CH3KN2O (Pbca)
functional: r²SCAN+rVV10
principal EFG component V_zz at the K site: -1.76 ×10²¹ V/m²
η_Q(K): 0.86
absolute value of the nuclear quadrupole coupling constant of potassium: 2.57 MHz
highest-frequency K NQR line: 1.43 MHz
principal EFG component V_zz at the C site: 2.84 ×10²¹ V/m²
η_Q(C): 0.73

potassium protactinium uranium oxide (K4Pa3UO12) (Im-3m)
functional: r2SCAN
principal EFG component V_zz at the K site: -0.26 ×10²¹ V/m²
η_Q(K): 0.00
absolute value of the nuclear quadrupole coupling constant of potassium: 0.378 MHz
highest-frequency K NQR line: 0.189 MHz
principal EFG component V_zz at the U site: 0.00 ×10²¹ V/m²